DFT results

At the r²SCAN level, Sn<sub>2</sub>GaBa<sub>2</sub> (C2/m) shows an energy above the hull (EAH) of 57 meV/atom, an E<sub>coh</sub> of 3.37 eV atom⁻¹, a density of states at the Fermi level of 0.32 per eV per atom, an unrenormalized Sommerfeld coefficient γ<sub>0</sub> of 3.75 mJ/(mol K²), a ρ<sub>calc</sub> of 5.69 g/cm3 and a formation enthalpy with spin-orbit coupling of -0.687 eV atom⁻¹.
According to r2SCAN+rVV10, PdTe2Se (P-1) has an energy above the hull (EAH) of 104 meV/atom, an E<sub>coh</sub> of 3.20 eV atom⁻¹, a density of states at the Fermi level of 0.31 per eV per atom, an unrenormalized Sommerfeld coefficient γ<sub>0</sub> of 2.92 mJ/(mol K²), a ρ<sub>calc</sub> of 6.63 g/cm3 and a formation enthalpy with spin-orbit coupling of -0.157 eV atom⁻¹.
At the r²SCAN level, ZnNi<sub>3</sub>Sr<sub>3</sub> (Cmcm) shows an energy above the hull (EAH) of 76 meV/atom, an E<sub>coh</sub> of 3.01 eV atom⁻¹, a density of states at the Fermi level of 0.59 per eV per atom, an unrenormalized Sommerfeld coefficient γ<sub>0</sub> of 9.73 mJ/(mol K²) and a ρ<sub>calc</sub> of 5.28 g/cm3.
At the r2SCAN+rVV10 level, Bi<sub>8</sub>Cu<sub>3</sub>La<sub>4</sub> (P-4m2) shows an energy above the hull (EAH) of 13 meV/atom, an E<sub>coh</sub> of 4.01 eV atom⁻¹, a density of states at the Fermi level of 0.37 per eV per atom, an unrenormalized Sommerfeld coefficient γ<sub>0</sub> of 12.9 mJ/(mol K²), a ρ<sub>calc</sub> of 9.61 g/cm3 and a formation enthalpy with spin-orbit coupling of -0.693 eV atom⁻¹.
According to r²SCAN, ScNi9Sn2 (P4/mmm) has an energy above the hull (EAH) of 28 meV/atom, an E<sub>coh</sub> of 4.58 eV atom⁻¹, a density of states at the Fermi level of 0.61 per eV per atom, an unrenormalized Sommerfeld coefficient γ<sub>0</sub> of 17.2 mJ/(mol K²), a ρ<sub>calc</sub> of 8.98 g/cm3 and a formation enthalpy with spin-orbit coupling of -0.206 eV atom⁻¹.
At the r²SCAN level, MoW<sub>4</sub>V<sub>5</sub> (P4/mmm) shows an energy above the hull (EAH) of 6 meV/atom, an E<sub>coh</sub> of 6.18 eV atom⁻¹, a density of states at the Fermi level of 0.79 per eV per atom, an unrenormalized Sommerfeld coefficient γ<sub>0</sub> of 18.6 mJ/(mol K²), a ρ<sub>calc</sub> of 12.54 g/cm3 and a formation enthalpy with spin-orbit coupling of -0.081 eV atom⁻¹.
According to r²SCAN, VMnB4 (I-4m2) has an energy above the hull (EAH) of 72 meV/atom, an E<sub>coh</sub> of 5.94 eV atom⁻¹, a density of states at the Fermi level of 0.38 per eV per atom, an unrenormalized Sommerfeld coefficient γ<sub>0</sub> of 5.40 mJ/(mol K²) and a ρ<sub>calc</sub> of 5.27 g/cm3.
According to r²SCAN, Heusler Co<sub>2</sub>MnTi (Fm-3m) has an energy above the hull (EAH) of 0.0 meV/atom, an E<sub>coh</sub> of 4.72 eV atom⁻¹, a density of states at the Fermi level of 0.36 per eV per atom, an unrenormalized Sommerfeld coefficient γ<sub>0</sub> of 3.40 mJ/(mol K²) and a ρ<sub>calc</sub> of 7.33 g/cm3.